Computed values

At the HSE06+SOC level, tetragonal PdO [P42/mmc] shows a mh* in the heaviest direction of 2.0 mₑ, a density of states effective mass of holes of 0.85 mₑ and an effective density of states at the valence band edge at 300 K of 2e+19 cm^-3.